PBEsol+DMFT gives Zr2Ti2CrN5 [I4/mmm] a maximum long-time d-shell magnetic moment in the paramagnetic phase of 2.961 Bohr magnetons and a maximum equal-time d-shell moment of 3.235 Bohr magnetons.
PBEsol+DMFT predicts that La₃Rh₂CdGa₂ [Amm2] has a maximum long-time d-shell magnetic moment in the paramagnetic phase of 0.044 Bohr magnetons, a maximum equal-time d-shell moment of 1.177 Bohr magnetons and a quasiparticle mass enhancement of 1.029.
PBEsol+DMFT predicts that BaNi₂As₂O₈ [R-3] has a maximum long-time d-shell magnetic moment in the paramagnetic phase of 1.871 Bohr magnetons and a maximum equal-time d-shell moment of 1.906 Bohr magnetons.
PBEsol+DMFT gives PtPd₂Au [P4/mmm] ((001) in-plane biaxial strain of +1%) a maximum long-time d-shell magnetic moment in the paramagnetic phase of 0.081 Bohr magnetons, a maximum equal-time d-shell moment of 0.713 Bohr magnetons and a quasiparticle mass enhancement of 1.071.